Within r2SCAN, SrFeH8 (space group Ccce) is found to have a q_Bader(H) of -0.26 e.